First-principles data

With PBEsol, we obtain for tetragonal AuIr<sub>3</sub>Sc<sub>2</sub>Zn<sub>2</sub> in P4/mmm, tetragonal a cell volume V of 121.8 Å³ and a number of formula units Z of 1. With r2SCAN+U, we obtain for monoclinic CoPO<sub>4</sub>·H<sub>2</sub>O in C2/c, monoclinic a cell volume V of 347.0 Å³ and a number of formula units Z of 4. Calculations on cubic BiFe<sub>4</sub>Sb<sub>3</sub>V<sub>4</sub> in P-43m, cubic with r²SCAN yield a cell volume V (Z = 1) of 193.7 Å³. Calculations on BaInSn4 in P6/mmm with r²SCAN yield a cell volume V of 183.1 Å³ and a number of formula units Z of 1. Calculations on Cs2NaSbF6 in Fm-3m with r2SCAN+rVV10 yield a cell volume V (40 atoms) of 728.8 Å³ and a volume per atom of 18.22 Å³. With r²SCAN, we obtain for orthorhombic Bi<sub>2</sub>CdInRb in Cmme, orthorhombic a cell volume V (20 atoms) of 715.6 Å³. Calculations on orthorhombic Cl<sub>3</sub>CsGe in Cmc2<sub>1</sub>, orthorhombic with r2SCAN+rVV10 yield a cell volume V of 614.8 Å³, a number of formula units Z of 4 and a volume per atom of 30.74 Å³. Calculations on Cu4Zn2SiGeS8 in C2 with PET-OMAD-S (machine-learned potential) yield a cell volume V of 571.6 Å³ and a number of formula units Z of 2. Calculations on Zr4RhSi in P4/mcc with r²SCAN yield a cell volume V of 235.7 Å³, a number of atoms in the cell of 12 and a volume per atom of 19.64 Å³. Calculations on SiGe in C2/c with PET-OMat-S (machine-learned potential) yield a cell volume V of 351.1 Å³ and a number of atoms in the cell of 16. Calculations on tetragonal Ag<sub>2</sub>FeO<sub>8</sub>Ru in I-4, tetragonal with r²SCAN yield a cell volume V of 292.7 Å³ and a number of atoms in the cell of 24. Calculations on monoclinic Co<sub>2</sub>Ni<sub>5</sub>Pt<sub>2</sub> in C2/m, monoclinic with EAM (force field) yield a cell volume V of 206.7 Å³, a number of atoms in the cell of 18 and a volume per atom of 11.48 Å³.